According to r2SCAN+rVV10, orthorhombic GdAlO3(001) on a monoclinic Ta2O5(100) substrate has an interfacial work of separation of 1.42 J m-2, a minimum distance across the interface d_min of 1.93 angstrom and an interface dipole Δ of -1.05 eV.
According to HSE06 + SOC, half-Heusler HfIrSb has a ni(900 K) of 3.8e+15 cm⁻³.
According to r2SCAN, zircon-type scandium vanadate [I41/amd] has a distance to the convex hull of 0.0 meV per atom, a cohesion energy of 6.48 eV per atom and a mass per unit volume of 3.78 g/cm3. Measurements on it find a density of 3600 kg/m³, or 3.6 g/cm³.
According to PBEsol+DMFT at 600 K with J = 0.1 eV, Cs2V4O9 [I-42d] (j: 0.1, double counting: following, bands: pbesol, kelvin: 600) has a magnetic-ion character at the poorer band edge in DMFT, set to 0 if gapless or if a wide band determines the gap of 0.00 %.